First-principles data

HfZrO4 (Pc), La on Zr's site next to a vacancy of O, an ordered alloy | HSE06 hybrid DFT (remark: the host may rearrange around La_Zr(+2)) | pair binding energy (Fermi level at the host's own trapped hole's level, positive = bound): 0.59 eV
BrCuO₂Sr₂ (R3̄m, rhombohedral), Ce atom occupying a Sr lattice site (Ce_Sr), at the allowed chemical potentials that minimize its formation energy | r2SCAN with HSE06 band edges | charge-state 0 formation energy (EF at the VB maximum): 3.71 eV | charge-state -1 formation energy (EF at the VB maximum): 7.99 eV | charge-state -2 formation energy (EF at the VB maximum): 12.32 eV | charge-state -3 formation energy (EF at the VB maximum): 16.99 eV
Br₃Cl₂Cs₂ISn₂ (Amm2, orthorhombic) | HSE06 hybrid DFT | mean Br NN distance: 2.822 angstrom
ordered ScHf₀.₅Zr₀.₅ (R3m, rhombohedral) | r2SCAN meta-GGA | magnetization: 0.084 T | spin polarization at the Fermi level: 13 %
CoGaHo (Pnma, orthorhombic) | r2SCAN meta-GGA | Ho-5d N(EF) per eV per Ho atom: 0.61 | Co-3d N(EF) per eV per Co atom: 0.71 | Ga-4s N(EF) per eV per Ga atom: 0.026 | Ga-4p N(EF) per eV per Ga atom: 0.37
C₁₃H₁₀ClN₃O₃ (P1̄, triclinic) | r2SCAN+rVV10 shifted to the HSE06 gap | direct absorption edge (α = 1 μm⁻¹): 3.87 eV | theoretical blueshift of the absorption onset from the bandgap: 0.13 eV | direct absorption edge (α = 10 μm⁻¹): 4.03 eV | absorption coefficient at 589 nm from direct transitions: 0.00 per μm | ideal solar conversion efficiency of a 0.5 micron thick PV cell without phonon-assisted absorption: 0.1 %
CuGa₄InSe₈(101) surface (P4̄2m, tetragonal), Se-terminated, with Se and Ga beneath | r2SCAN+rVV10 | filled surface-state level above Ev: 0.14 eV | tensile surface stress τ averaged over in-plane directions: 0.3 N/m
BaₓPb₁₋ₓHfO₃ (x = 0.5)–SrSnO₃ heterointerface (substrate: SrSnO₃(001)) | a dielectric-dependent hybrid with spin–orbit coupling (remark: this method failed a lab check: barrier for electrons) | conduction band step from Ba₀.₅Pb₀.₅HfO₃ to SrSnO₃: -0.781 eV
MgRhZn (Amm2, orthorhombic) | r2SCAN meta-GGA | interband contribution to ε2 at 3 eV: 9.9 | interband contribution to ε2 at 5 eV: 6.9
ordered Sc₀.₂₅Al₀.₇₅N (R3m, rhombohedral) | GGA-PBEsol | lowest optical phonon frequency at Γ (imaginary shown as negative): 92.30 cm^-1 | direction-averaged optical dielectric constant: 5.403 | long-wavelength refractive index n∞ averaged over polarisation directions: 2.324 | refractive index difference ne − no: -0.054
ZnSn(BO3)2 (R-3) | r2SCAN meta-GGA | modulus of rigidity (G): 77.5 GPa | E-modulus: 202 GPa | Poisson's ratio: 0.30 | density ρ: 5.20 g/cm3 | bulk modulus under hydrostatic loading: 163 GPa | elastic anisotropy index Aᵁ: 0.95
TaVRu2Sb2 (Pm) | r2SCAN with spin–orbit coupling | valence-band spin-splitting energy: 0.00 meV | VB spin-splitting coefficient α: 0.15 eV Å | magnitude of the conduction-band spin splitting: 0.00 meV